DFT results

With r2SCAN meta-GGA, we obtain for PuAu2Si2 [I4/mmm, #139] a density ρ of 12.33 g/cm3, an E_compound − E_competing phases of -109 meV per atom, an atomization energy per atom of 4.41 eV atom⁻¹ and a density of states at the Fermi level of 0.67 per eV per atom. Calculations on CaNi2Zn3 [P6/mmm, #191] (no spin) with r2SCAN meta-GGA yield a K_0 of 98 GPa. Calculations on InAl2P2N [I-4m2, #119] with DFT (PBEsol) yield a calculated energy band gap of 0.32 eV. Calculations on CuAu-I Ga0.5Al0.5As with DFT-LDA yield a calculated energy band gap of 1.01 eV. With DFT (PBEsol), we obtain for CsAu3S2 [P-3m1] a lowest q = 0 optical phonon frequency ν_opt (minus sign if imaginary) of 41.33 1/cm. With r2SCAN meta-GGA, we obtain for TaRuSi [Ima2] a density ρ of 11.82 g/cm3, an E_compound − E_competing phases of 28 meV per atom, an atomization energy per atom of 6.99 eV atom⁻¹ and a density of states at the Fermi level of 0.58 per eV per atom. With r²SCAN+rVV10, we obtain for Na2LiCuS2 [P-42m, #111] a density ρ of 2.77 g/cm3, an E_compound − E_competing phases of 137 meV per atom and an atomization energy per atom of 3.33 eV atom⁻¹. With HSE06 hybrid DFT, we obtain for Na2C2O5 [Imm2, #44] a calculated energy band gap of 6.78 eV. Calculations on MoNiB2 [Pnma, #62] (element: Ni) with r²SCAN, harmonic yield a 1D u_rms(Ni) at 298 K (r2SCAN) of 0.056 Å. With PET-OMat-S (machine-learned potential), we obtain for neutral antisite cobalt on the tantalum sublattice (Co_Ta) in TaWCo3Cu [R3m, #160] (24-atom cell, from the pure elements) an E_f of 1.00 eV. Calculations on Ca4AsCl5 [P-3m1, #164] with r2SCAN meta-GGA yield a density ρ of 2.40 g/cm3, an E_compound − E_competing phases of 11 meV per atom and an atomization energy per atom of 4.20 eV atom⁻¹. With r2SCAN meta-GGA, we obtain for MoNiP [P-62m, #189] a net magnetization of 0.00 Bohr magnetons per atom.